We ran HISS on BeSiP<sub>2</sub> (Pna2<sub>1</sub>) and found that its volume of the unit cell is 263.5 Å³ and its number of formula units Z is 4.